DFT results

compound	space group	system	theory	remark	result
wurtz-stannite Cu2MgSiS4	-	Cu-on-Mg antisite, Δμ at the growth limit of lowest defect ΔH_f	r²SCAN with HSE06 band edges	-	formation energy ΔE_f with the Fermi level at the center of the bandgap -0.39 eV
Zr4Zn2C	Fd-3m, #227	-	r2SCAN meta-GGA	-	magnetic moment 0.1 μB per atom
SrMg	Cmcm	-	r2SCAN meta-GGA	-	ΔH_f 0.0 eV per atom
eta-AuSn4	Ccce, #68	single copper impurity atom	r2SCAN meta-GGA	it replaces Au; with a chemical potential of -0.29 eV for the replaced atom	heat of solution with respect to the pure elemental solute 0.25 eV
Mg2ZnIrO6	R3, #146	-	r²SCAN shifted to the HSE06 gap	-	n_⊥c (λ = 589 nm) 3.56; refractive index at 589 nm for light polarized along c 3.29
Ag2Si2O5	Pbcn, #60	-	r2SCAN meta-GGA	-	E_hull 40 meV/atom; E_coh 5.28 eV per atom; calculated density 4.62 g/cm^3
Ti4RhAu	P4/mmm, #123	-	MACE-MPA-0 (machine-learned potential)	-	VRH shear modulus G 65.34 GPa; isotropic Young's modulus in the Voigt–Reuss–Hill (VRH) scheme 172.9 GPa; stiffness matrix element C11 239.9 GPa; stiffness matrix element C12 112.5 GPa; stiffness matrix element C13 135.9 GPa; stiffness matrix element C33 216.6 GPa
La3Ag2Al4	C2/m, #12	-	r2SCAN meta-GGA	-	La 5d projected DOS at the Fermi level (states/eV per La atom) 1.07; La 4f projected DOS at the Fermi level (states/eV per La atom) 0.075; Ag 4d projected DOS at the Fermi level (states/eV per Ag atom) 0.059; Al 3p projected DOS at the Fermi level (states/eV per Al atom) 0.28